Cd1 Cu2 Se4 Si1 (I$\bar{4}$2m, no. 121) by r²SCANh => ε$_{∞}$ 7.40, lowest zone-center optical phonon frequency 48 1/cm, highest zone-centre vibrational frequency including the LO shift 435 1/cm
Cr1 Fe1 P2 (Pmn2$_{1}$, no. 31) by r2SCAN => Cr 3d partial density of states at the Fermi level per eV per Cr atom 0.42, Fe 3d partial density of states at the Fermi level per eV per Fe atom 0.63, P 3p partial density of states at the Fermi level per eV per P atom 0.089
MgNi15Al4 (P4/mmm) by r2SCAN => Drude plasma frequency 3.90 eV, RMS Fermi velocity 3.62 ×10⁵ m/s, figure of merit ρ$_{0λ}$ 13.1 ×10⁻¹⁶ Ω m², lowest free-carrier plasma energy 3.36 eV, Drude plasma energy (maximum over directions) 4.14 eV, resistivity × MFP along the best axis 11.5 ×10⁻¹⁶ Ω m²
As3 Br1 Hg2 (C2/c, no. 15), H$_{i}$ center by r²SCAN+rVV10 with HSE06 band edges => charge-state transition level (1-/1+) referenced to the VBM 1.26 eV, charge-state transition level (1-/1+) under the CBM 0.20 eV
MnPt2Zn (I4/mmm) by r2SCAN => abs(C$_{Q}$) for Zn 4.12 MHz, highest pure quadrupole resonance frequency of zinc 1.24 MHz
Mn1 Ni4 (I4/m, no. 87), S$_{i}$ center by r2SCAN (remark: with the framework broken) => S binding energy (one added atom) -1.46 eV
L12 CrPt3 (Pm-3m) by HSE12s => elastic constant C$_{44}$ 156.0 GPa, highest spin moment of any atom 3.695 Bohr magnetons, Poisson's ratio from the Hill-averaged bulk and shear moduli 0.369, polycrystalline longitudinal elastic wave velocity v$_{l}$ 3.744 km s⁻¹, transverse wave speed c$_{T}$ in a polycrystalline solid 1.706 km s⁻¹, Debye temperature Θ$_{D}$ from the average sound velocity 232.9 K; vs experimental value: ordered moment = 2.22 μB (for Cr, 300 K, ordered alloy)
Se2 Te2 W1 Zr1 (P2/m, no. 10) by rev-vdW-DF2 => volume per atom 25.3 A^3/atom
CaScP (I4/mmm) by r2SCAN => local magnetic moment on Ca 0.03 Bohr magnetons, local magnetic moment on Sc 0.41 Bohr magnetons
Au2 Bi1 Cs4 P1 (Amm2, no. 38) by HSE06 => theoretical E$_{gap}$ 1.52 eV
ZnAl2GeN4 (I-42m) by PBEsol => min. optical phonon freq. at Γ (imag. as negative) 187.8 1/cm, average lattice thermal conductivity at 300 K 74.82 W/m·K, κ$_{lat}$ ⊥ c at 300 K 78.58 W/m·K, isotopically pure lattice thermal conductivity κ$_{pure}$ at 300 K, averaged over x, y and z 82.27 W/m·K
P3 Rh1 Si3 (P2$_{1}$, no. 4) by r2SCAN (remark: signs depend on the cell's orientation) => ionic part of the EO coefficient r$_{22}$ -0.05 pm/V, ionic part of the EO coefficient r$_{41}$ -0.07 pm/V, ionic part of the EO coefficient r$_{63}$ 0.00 pm/V, ionic part of the EO coefficient r$_{52}$ 0.00 pm/V, ionic part of the EO coefficient r$_{12}$ 0.06 pm/V, ionic part of the EO coefficient r$_{32}$ 0.03 pm/V
orthorhombic NaClO4 (Cmcm) by r2SCAN => a-axis hole mass m$_{h}$,a 3.6 mₑ, effective hole mass parallel to b 5.1 mₑ, hole effective mass along the c axis 17 mₑ
La1 Pt1 Si1 (P2$_{1}$3, no. 198) by r2SCAN => number of electrons in occupied 5d states per La atom 2.1, centre of gravity of the occupied La 5d states with respect to the Fermi energy -2.40 eV, number of electrons in occupied 4f states per La atom 0.2, centre of gravity of the occupied La 4f states with respect to the Fermi energy -1.97 eV, number of electrons in occupied 5d states per Pt atom 9.0, centre of gravity of the occupied Pt 5d states with respect to the Fermi energy -3.99 eV
hcp Mo by HSE06 => theoretical E$_{gap}$ 0.00 eV; vs experimental value: Mo (phase not stated): band gap = 0 eV (a metal, no gap)
Al1 La5 Te4(001) surface (I4/m, no. 87) by r2SCAN => work function 2.97 eV
Na2NpVO6 (C2/m) by r²SCAN+U => abs(C$_{Q}$) for V 2.44 MHz, highest pure quadrupole resonance frequency of vanadium 0.522 MHz
Ca1 O8 P2 Ti1 (C2/m, no. 12) by r2SCAN => effective hole mass parallel to b 1.7 mₑ, effective mass of holes at an angle of 20° to [10$\bar{1}$] 3.1 mₑ
Au4 Mn1 Pd3 (Immm, no. 71) by PBEsol+DMFT => largest persistent d-electron local moment in the paramagnet 4.163 Bohr magnetons, maximum short-time (τ = 0) d-shell moment 4.232 Bohr magnetons
GdIrO3 (Imm2) by r2SCAN (remark: the magnetic order is undecided) => net magnetic moment μ 0.03 μB/atom
Pb1 Pd6 Sc1 (P4/mmm, no. 123) by r2SCAN => imaginary part of the interband dielectric function at 0.5 eV 22, imaginary part of the interband dielectric function at 0.75 eV 22, imaginary part of the interband dielectric function at 1 eV 28, imaginary part of the interband dielectric function at 1.25 eV 35, imaginary part of the interband dielectric function at 1.5 eV 32, imaginary part of the interband dielectric function at 2 eV 30
Al3 Ba1 Ni2 (Cmcm, no. 63) by r2SCAN => ΔE$_{f}$ -0.50 eV/atom
Br2 Li1 Rb1 (Cmcm, no. 63) by r²SCAN+rVV10 (remark: has imaginary modes) => maximum phonon wavenumber 372 1/cm, highest LO phonon frequency at Γ 372 1/cm
In2 Sn2 Te5 (P$\bar{3}$m1, no. 164) by r²SCAN+rVV10 (remark: without LO-TO splitting) => ω$_{max}$(Γ) 154 1/cm
Ca1 Cu1 Ge2 Zn1 (I$\bar{4}$m2, no. 119) by r2SCAN => R at λ = 450 nm 48 %, R at λ = 550 nm 43 %, R at λ = 633 nm 43 %, R at λ = 650 nm 43 %
Cu3MgV4O14 (P1) by r2SCAN => elastic stiffness C45 -10.6 GPa, elastic stiffness C46 1.5 GPa, elastic stiffness C56 3.4 GPa
C6H10 (P-1) by r²SCAN+rVV10 => elastic stiffness C45 -0.5 GPa, elastic stiffness C46 -0.8 GPa, elastic stiffness C56 -1.1 GPa
KFe3(HPO4)2(H2PO4)F2 (C2/c) by r²SCAN+U => zz component of the K electric-field-gradient tensor in its principal axis system 0.48 ×10²¹ V/m², quadrupole asymmetry parameter for potassium 0.63, abs(C$_{Q}$) for K 0.706 MHz, highest pure quadrupole resonance frequency of potassium 0.376 MHz, zz component of the F electric-field-gradient tensor in its principal axis system -3.36 ×10²¹ V/m², quadrupole asymmetry parameter for fluorine 0.55
perovskite NdRhO$_{3}$ (Pnma, no. 62), at 300 K by r2SCAN => cubic force at classical thermal amplitudes (% of harmonic) 16, 4ph percentage of the scattering rate of heat-carrying modes 7, 100 × κ$_{C}$/(κ$_{P}$ + κ$_{C}$) 5
Al1 In1 S4 Zn1 (I$\bar{4}$, no. 82) by r2SCAN => number of electrons in occupied 3p states per S atom 4.8, VBM-referenced center of mass of the occupied S 3p partial DOS -2.09 eV
Ba1 Sb4 Sn3 (Pnma, no. 62) by r²SCAN+rVV10 => density of states at the Fermi energy including spin-orbit interaction 0.03 per eV per atom
Ag2 Ge1 Hg1 Se1 Te3 (Cm, no. 8), Vac$_{Te}$ center, site 2a at 0.67 0 0.21, in the growth that favours it most by r²SCAN+rVV10 with HSE06 band edges (remark: further charges may be stable) => formation energy ΔE$_{f}$ with the Fermi level at the center of the bandgap 1.28 eV